Computed values

formula  symmetry  system  method  result
Mg2Mo4NiRh5  I4/mmm  -2% biaxial strain in the (001) plane  PET-OMat-S (machine-learned potential)  elastic strain energy 10.86 meV/atom; mean in-plane stress (negative in compression) -6.028 GPa
hexagonal KInO2 (potassium indium oxide)  P63/mmc, No. 194  +1% (11-20) biaxial strain  MACE-MPA-0 (machine-learned potential)  elastic strain energy 1.453 meV/atom; mean in-plane stress (negative in compression) 1.521 GPa
xenotime-type LuPO4  -  +3% [001] uniaxial strain  PBEsol  elastic strain energy 9.192 meV/atom; σ (uniaxial, tension positive) 8.331 GPa
monoclinic AuPS2  Pm, No. 6  +2% (100) biaxial strain  rVV10  elastic strain energy 6.086 meV/atom; mean in-plane stress (negative in compression) 2.087 GPa